First-principles data

## MnW2Se2S4 in Pc
DFT-HSE06 results
calculated band gap: 0.46 eV

## Sc2FeCoRu2Sb2 in P-4m2
DFT-r2SCAN results
density: 8.79 g/cm³
energy above competing phases: 241 meV/atom
cohesive energy: 4.81 eV/atom
states at Fermi level: 0.21 per eV per atom

## EuCu3Se3 in R-3
DFT-r2SCAN results
site moments (Eu): 6.64 μB
site moments (Cu): -0.07 μB
site moments (Se): -0.06 μB

## Tl2MoBr4Cl2 in C2/m
DFT-HSE06 results
calculated band gap: 1.00 eV

## AgSe3I in Pmna
r2SCAN+rVV10 results
electron density of states mass: 2.9 m_e
effective density of conduction states at 300 K: 1.2e+20 per cm³
distance to the next conduction band: 0.00 eV
hole mass: 1.6 m_e
hole density of states mass: 2.5 m_e
effective density of valence states at 300 K: 1e+20 per cm³

## manganese titanium sulfide (MnTi3S6) in R-3
DFT-r2SCAN results
states at the Fermi level: 0.44 per eV per atom

## cubic ThP (100)/orthorhombic LaInO3 (001) interface
r2SCAN+rVV10 results
remark: this method failed a lab check: work of separation
work of separation: 2.32 J/m²

## SnSSe in Pbcm
r2SCAN+D3(BJ) results
density: 4.102 g/cm³
mean distance to the nearest neighbour: 2.463 Å
lattice constant a: 9.008 Å
lattice constant b: 6.311 Å
lattice constant c: 6.543 Å

## potassium silver arsenide (K3Ag3As2) in R-3m, p-type carriers
r2SCAN+SOC results
highest power factor over relaxation time (300 K): 9.3 ×10¹⁰ W/(m K² s)
highest power factor over relaxation time (600 K): 28 ×10¹⁰ W/(m K² s)
highest power factor over relaxation time (900 K): 42 ×10¹⁰ W/(m K² s)

## thallium copper tin chloride (TlCu2SnCl8) in P-1
r2SCAN+U+rVV10 results
mean Bader charge (Tl): 0.80 e
mean Bader charge (Cu): 0.83 e
mean Bader charge (Sn): 2.12 e
mean Bader charge (Cl): -0.57 e

## Hf3VC2Si2 in P3m1
PET-OMat-S (machine-learned potential) results
lowest optical phonon at the zone centre (negative if imaginary): 70.21 cm⁻¹

## intermetallic MnCu5Ga2 in P4/mmm
DFT-r2SCAN results
volume: 12.6 Å³/atom

## intermetallic ZrTi5 in P-62m
DFT-r2SCAN results
remark: metallic, and in good metals electrons carry most of the heat
bulk over shear modulus: 2.53
longitudinal sound speed: 5.84 km/s
transverse sound speed: 2.97 km/s
mean sound speed: 3.33 km/s
Debye temperature: 376 K
minimum lattice thermal conductivity: 0.94 W/(m K)

## GaAl6As5Bi2 in R3m
PET-MAD-S 1.6 (machine-learned potential) results
shear modulus (Hill average): 33.82 GPa
Young's modulus (Hill average): 85.16 GPa
elastic constant C11: 106.6 GPa
elastic constant C12: 36.35 GPa
elastic constant C13: 30.19 GPa
elastic constant C33: 124.2 GPa

## MoO3-II in P21/m, H_i
r2SCAN+rVV10 with HSE06 band edges results
remark: further charges may be stable
unpaired electrons (charge +1): 0.00
unpaired electrons (charge 0): 1

## terbium titanium oxide (Tb2Ti2O7) in Fd-3m
DFT-r2SCAN results
highest polar longitudinal frequency: 719 cm-1

## Cu2GaSe2S in Cc, (010) surface, ending in Cu over GaSeS
DFT-r2SCAN results
outer atoms move out from slab middle (Cu): -0.56 Å

## LaSiAsP2 in Pna21
DFT-r2SCAN results
magnetic moment: 0.00 μB/atom

## yavapaiite-type BaGe(PO4)2 in C2/m, Al_Ge
DFT-HSE06 results
remark: further charges may be stable
transition level above valence band (0/-1): 0.63 eV
transition level below conduction band (0/-1): 5.90 eV

## intermetallic Y12Ni6Zn in Im-3
DFT-r2SCAN results
field gradient Vzz (Zn): 0.00 ×10²¹ V/m²

## intermetallic Y2IrZn16 in R3m
DFT-r2SCAN results
states at the Fermi level per eV per atom of its element (Y 4d): 1.14
states at the Fermi level per eV per atom of its element (Ir 5d): 0.61
states at the Fermi level per eV per atom of its element (Zn 3d): 0.011

## manganese tin oxide (Mn2SnO4) in Imma
r2SCAN+U shifted to the HSE06 gap results
calculated onset above band gap: 1.33 eV
onset of direct absorption at 10 per μm: 5.01 eV
direct absorption at 589 nm: 0.14 per μm
efficiency of an ideal solar cell 0.5 μm thick by direct absorption: 6.2 %

## intermetallic La2CuAu3 in Fmmm
DFT-r2SCAN results
permittivity at 633 nm (ε1): -8.5
permittivity at 633 nm (ε2): 6.9

## tetragonal Zr2Ni (110)/cubic CaF2 (111) interface
r2SCAN+rVV10 results
remark: this method failed a lab check: work of separation
work of separation: 0.968 J/m²